First-principles data

Within DFT-r2SCAN, AgMnTeO6 [P-31c] is found to have an average on-site plus induced spin moment μ_s per Mn of 1.99 μB.
Ca3Cu2O4Br2 [I4/mmm] was studied in DFT-r2SCAN, where its average on-site plus induced spin moment μ_s per Cu equals 0.59 μB.
Within r²SCAN+U, NiHfTeO6 [P-31c] is found to have an average on-site plus induced spin moment μ_s per Ni of 2 μB.
Within DFT-r2SCAN, Cd2RhF8 [C2/m] is found to have an average on-site plus induced spin moment μ_s per Rh of 1 μB.
Within r²SCAN+U+rVV10, Tl2WCl6 [I4/mmm] is found to have an average on-site plus induced spin moment μ_s per W of 2 μB.
CsGdS4 [P4/nbm] was studied in r²SCAN+rVV10, where its average on-site plus induced spin moment μ_s per Gd equals 7 μB.
Within DFT-r2SCAN, RbYMnTe3 [Cmcm] is found to have an average on-site plus induced spin moment μ_s per Mn of 4.9 μB.
Ti5VSb2 [P-4m2] was studied in DFT-r2SCAN (remark: With all its spins parallel, the crystal lies 36 meV per spin above this order in r2SCAN, which is far less than in the model. So its spins don't follow the model, and none of these values can be relied on), where its average on-site plus induced spin moment μ_s per V equals 3.06 μB.
Ca2MnO4 (dicalcium manganate) [Cmce] was studied in DFT-r2SCAN, where its average on-site plus induced spin moment μ_s per Mn equals 2.94 μB.
Within r²SCAN+U+rVV10, CH2CoO3 [R-3] is found to have an average on-site plus induced spin moment μ_s per Co of 3 μB.
Within r²SCAN+rVV10, Cs2TcICl5 [I4mm] is found to have an average on-site plus induced spin moment μ_s per Tc of 3 μB.
Within r²SCAN+U, Cu2MnAsO6 [P1] is found to have an average on-site plus induced spin moment μ_s per Mn of 4 μB.
Within DFT-r2SCAN, MoPt12In3 [P4/mmm] is found to have an average on-site plus induced spin moment μ_s per Mo of 0.69 μB.
RaLa2MnS5 [I4/mcm] was studied in DFT-r2SCAN, where its average on-site plus induced spin moment μ_s per Mn equals 4.96 μB.
Nb4FeBi2 [I4/mcm] was studied in DFT-r2SCAN, where its average on-site plus induced spin moment μ_s per Fe equals 2.92 μB.
FeAu2ScO6 [C2/c] was studied in r²SCAN+U, where its average on-site plus induced spin moment μ_s per Fe equals 5 μB.
Within r²SCAN+rVV10, C2H3MnN9O [P21/c] is found to have an average on-site plus induced spin moment μ_s per Mn of 5 μB.
Ba3CoMn2O9 [C2/m] was studied in DFT-r2SCAN, where its average on-site plus induced spin moment μ_s per Co equals 0.87 μB and its average on-site plus induced spin moment μ_s per Mn equals 2.82 μB.
SrFe2Al10 [Cmcm] was studied in DFT-r2SCAN (remark: With all its spins parallel, the crystal lies 6.8 meV per spin above this order in r2SCAN, which is far less than in the model. So its spins don't follow the model, and none of these values can be relied on), where its average on-site plus induced spin moment μ_s per Fe equals 1.19 μB.
Ca2Mn2O5 [Pbam] was studied in DFT-r2SCAN, where its average on-site plus induced spin moment μ_s per Mn equals 3.84 μB.
Within DFT-r2SCAN, AgZnF6 [P-31c] is found to have an average on-site plus induced spin moment μ_s per Ag of 1 μB.
Mg3CoO4 [Cmmm] was studied in r²SCAN+U, where its average on-site plus induced spin moment μ_s per Co equals 3 μB.
TiCoRhGe [F-43m] was studied in DFT-r2SCAN, where its average on-site plus induced spin moment μ_s per Co equals 1.99 μB.
Within DFT-r2SCAN, BaIr3Zn2 [P6/mmm] is found to have an average on-site plus induced spin moment μ_s per Ir of 0.25 μB.
CuCrIrO6 [Cc] was studied in DFT-r2SCAN, where its average on-site plus induced spin moment μ_s per Cu equals 0.81 μB, its average on-site plus induced spin moment μ_s per Cr equals 1.58 μB and its average on-site plus induced spin moment μ_s per Ir equals 2.27 μB.
Within r²SCAN+rVV10, Ba2GaTiS5 [Cmc21] is found to have an average on-site plus induced spin moment μ_s per Ti of 1 μB.
AgInCr4S8 thiospinel was studied in DFT-r2SCAN, where its average on-site plus induced spin moment μ_s per Cr equals 3 μB.
Co4B6O13 [I-43m] was studied in r²SCAN+U, where its average on-site plus induced spin moment μ_s per Co equals 3 μB.
Within r²SCAN+U, double perovskite Ca2FeIrO6 (remark: Some of its fitted couplings may be false, so none of these values can be relied on) is found to have an average on-site plus induced spin moment μ_s per Fe of 5 μB and an average on-site plus induced spin moment μ_s per Ir of 2 μB.
Within r²SCAN+U, Ba2MnSbO6 [I4/mmm] is found to have an average on-site plus induced spin moment μ_s per Mn of 4 μB.
Ba2LaIrO6 [C2/m] was studied in DFT-r2SCAN, where its average on-site plus induced spin moment μ_s per Ir equals 1.98 μB.
Within r²SCAN+U, KCd2MoF8 [P2/m] is found to have an average on-site plus induced spin moment μ_s per Mo of 3 μB.